First-principles data

At the r2SCAN meta-GGA level, La3Cu2Au3 (Cmcm) shows an energy above the convex hull of 31 meV atom⁻¹, a cohesive energy Ec of 4.38 eV atom⁻¹, an electronic DOS g(EF) of 0.72 per eV per atom, a γ_band of 13.60 mJ/(mol K²), a crystallographic density Dx of 9.95 g cm⁻³ and a heat of formation with spin-orbit effects included of -0.670 eV atom⁻¹.
According to r2SCAN meta-GGA, Rh5ZnGa6 (Immm) has an energy above the convex hull of 83 meV atom⁻¹, a cohesive energy Ec of 4.39 eV atom⁻¹, an electronic DOS g(EF) of 0.25 per eV per atom, a γ_band of 7.1 mJ/(mol K²) and a crystallographic density Dx of 9.93 g cm⁻³.
According to r2SCAN+rVV10, AuBi3 (P2_1/m) has an energy above the convex hull of 71 meV atom⁻¹, a cohesive energy Ec of 2.79 eV atom⁻¹, an electronic DOS g(EF) of 0.42 per eV per atom, a γ_band of 3.96 mJ/(mol K²), a crystallographic density Dx of 12 g cm⁻³ and a heat of formation with spin-orbit effects included of 0.079 eV atom⁻¹.
At the r2SCAN+rVV10 level, La2ZnInSe5 (Cmc2_1) shows an energy above the convex hull of 81 meV atom⁻¹, a cohesive energy Ec of 4.48 eV atom⁻¹, an electronic DOS g(EF) of 0.37 per eV per atom, a γ_band of 7.83 mJ/(mol K²) and a crystallographic density Dx of 6.27 g cm⁻³.
At the r2SCAN meta-GGA level, Zn2Ga5Al2 (P-1) shows an energy above the convex hull of 101 meV atom⁻¹, a cohesive energy Ec of 2.60 eV atom⁻¹, an electronic DOS g(EF) of 0.34 per eV per atom, a γ_band of 7.20 mJ/(mol K²) and a crystallographic density Dx of 5.64 g cm⁻³.
According to r2SCAN meta-GGA, Ti5GaSb3 (P63/mcm) has an energy above the convex hull of 0.0 meV atom⁻¹, a cohesive energy Ec of 4.39 eV atom⁻¹, an electronic DOS g(EF) of 0.53 per eV per atom, a γ_band of 11.25 mJ/(mol K²), a crystallographic density Dx of 6.98 g cm⁻³ and a heat of formation with spin-orbit effects included of -0.623 eV atom⁻¹.
At the r2SCAN meta-GGA level, Zr5B2Te (I4/mcm) shows an energy above the convex hull of 107 meV atom⁻¹, a cohesive energy Ec of 5.98 eV atom⁻¹, an electronic DOS g(EF) of 0.77 per eV per atom, a γ_band of 14.64 mJ/(mol K²), a crystallographic density Dx of 6.98 g cm⁻³ and a heat of formation with spin-orbit effects included of -0.593 eV atom⁻¹.
According to r2SCAN+rVV10, Cu2HgSnTe2S2 (Fmm2) has an energy above the convex hull of 78 meV atom⁻¹, a cohesive energy Ec of 3.18 eV atom⁻¹, an electronic DOS g(EF) of 0.04 per eV per atom, a γ_band of 0.72 mJ/(mol K²), a crystallographic density Dx of 6.31 g cm⁻³ and a heat of formation with spin-orbit effects included of -0.231 eV atom⁻¹.
At the r2SCAN meta-GGA level, Mg6Ag10In (P-31m) shows an energy above the convex hull of 66 meV atom⁻¹, a cohesive energy Ec of 2.54 eV atom⁻¹, an electronic DOS g(EF) of 0.31 per eV per atom, a γ_band of 12.2 mJ/(mol K²) and a crystallographic density Dx of 7.09 g cm⁻³.
According to r2SCAN+rVV10, Ba4SnSbO (Cmcm) has an energy above the convex hull of 82 meV atom⁻¹, a cohesive energy Ec of 4.12 eV atom⁻¹, an electronic DOS g(EF) of 0.43 per eV per atom, a γ_band of 7.14 mJ/(mol K²), a crystallographic density Dx of 5.26 g cm⁻³ and a heat of formation with spin-orbit effects included of -1.552 eV atom⁻¹.
At the r2SCAN meta-GGA level, Sr2Ga3 (Cmcm) shows an energy above the convex hull of 9 meV atom⁻¹, a cohesive energy Ec of 2.97 eV atom⁻¹, an electronic DOS g(EF) of 0.51 per eV per atom, a γ_band of 6.00 mJ/(mol K²) and a crystallographic density Dx of 4.58 g cm⁻³.
At the r2SCAN meta-GGA level, K2Pt3PuO12 (R-3m) shows an energy above the convex hull of 93 meV atom⁻¹, a cohesive energy Ec of 4.32 eV atom⁻¹, an electronic DOS g(EF) of 0.09 per eV per atom, a γ_band of 3.8 mJ/(mol K²), a crystallographic density Dx of 6.82 g cm⁻³ and a heat of formation with spin-orbit effects included of -1.263 eV atom⁻¹.
At the r2SCAN meta-GGA level, ScMnGe (P4/nmm) shows an energy above the convex hull of 25 meV atom⁻¹, a cohesive energy Ec of 4.37 eV atom⁻¹, an electronic DOS g(EF) of 0.74 per eV per atom, a γ_band of 5.22 mJ/(mol K²) and a crystallographic density Dx of 5.47 g cm⁻³.
At the r2SCAN+rVV10 level, Tl5USe4 (C2/m) shows an energy above the convex hull of 41 meV atom⁻¹, a cohesive energy Ec of 3.59 eV atom⁻¹, an electronic DOS g(EF) of 0.23 per eV per atom, a γ_band of 5.5 mJ/(mol K²), a crystallographic density Dx of 8.62 g cm⁻³ and a heat of formation with spin-orbit effects included of -0.673 eV atom⁻¹.
According to r2SCAN meta-GGA, Ba4Sr3Ca4 (C2/m) has an energy above the convex hull of 32 meV atom⁻¹, a cohesive energy Ec of 1.97 eV atom⁻¹, an electronic DOS g(EF) of 0.96 per eV per atom, a γ_band of 24.8 mJ/(mol K²) and a crystallographic density Dx of 2.74 g cm⁻³.
At the r2SCAN meta-GGA level, HfZrRh (P4/nmm) shows an energy above the convex hull of 17 meV atom⁻¹, a cohesive energy Ec of 6.45 eV atom⁻¹, an electronic DOS g(EF) of 0.69 per eV per atom, a γ_band of 4.89 mJ/(mol K²), a crystallographic density Dx of 10.91 g cm⁻³ and a heat of formation with spin-orbit effects included of -0.618 eV atom⁻¹.